Simulation summary

| Formula | Symmetry | Method | Remark | Result | experimental value |
|---|---|---|---|---|---|
| MgCuAu2 | No. 225 | r2SCAN meta-GGA | - | ρ 12.6 g/cc | - |
| tungsten oxytetrabromide | No. 79 | r2SCAN meta-GGA | - | ρ 5.09 g/cc; formation energy with respect to competing phases -32 meV per atom; E_coh per atom 3.70 eV per atom | - |
| Ta3Be12C10 | No. 25 | r2SCAN meta-GGA | - | ρ 6.52 g/cc; E_coh per atom 6.03 eV per atom; N(E_F) 0.111 per eV per atom | - |
| Sc5Mg4Cu | No. 123 | r2SCAN meta-GGA | - | ρ 2.91 g/cc | - |
| melt-quenched amorphous Si0.88La0.12OxNy (N/(N+O) = 0.22) | - | a learned potential | - | mass density 3.002 g/cc; number density 72.383 atoms/nm³; mean cation co-ordination number 4.319 | - |
| KAgF4 | I4/mcm | r2SCAN meta-GGA | - | ρ 3.75 g/cc; formation energy with respect to competing phases -75 meV per atom; E_coh per atom 3.13 eV per atom | density 3.81 g/cm³ (KBrF4 type, powder, X-ray density) |
| samarium nitride | No. 225 | r2SCAN meta-GGA | - | ρ 8.46 g/cc; formation energy with respect to competing phases -289 meV per atom | density 8.5 g/cm³ (cubic, theoretical density) |
| La2Ni2In | No. 55 | r2SCAN meta-GGA | - | ρ 7.40 g/cc; formation energy with respect to competing phases -8 meV per atom; E_coh per atom 4.36 eV per atom; N(E_F) 0.61 per eV per atom | - |
| amorphous Sn56Zn44 oxide | - | r2SCAN+rVV10 | a learned potential made the glass | mass density 6.342 g/cc; Young's modulus (Y) 124.456 GPa; mean number of nearest neighbours around a cation 5.255; mean nearest-neighbour bond distance 2.047 Å; formation energy -1.699 eV per atom | - |
| TaMoCo2 | No. 47 | r2SCAN meta-GGA | - | ρ 12.38 g/cc; average nearest-neighbour interatomic distance 2.619 Å; lattice constant a 2.706 Å; cell length b 3.645 Å; c-axis length 5.370 Å; Co-site bond length averaged over the 12 nearest neighbours 2.656 Å | - |
| amorphous Ge30Te50S20 | - | r2SCAN+rVV10 | a learned potential made the glass | mass density 4.77 g/cc | - |
| sulvanite-type copper tantalum selenide | - | r2SCAN+rVV10 | - | ρ 6.46 g/cc; formation energy with respect to competing phases -70 meV per atom; E_coh per atom 4.49 eV per atom | - |